Ti2TaSi2 [P4/mbm]
functional: the RPA on formation and cohesion (on r2SCAN's orbitals)
atomisation energy per atom within the random phase approximation (RPA): 5.95 eV per atom

Ga2SnBr6 [R3]
functional: the RPA on formation and cohesion (on r2SCAN's orbitals)
atomisation energy per atom within the random phase approximation (RPA): 2.60 eV per atom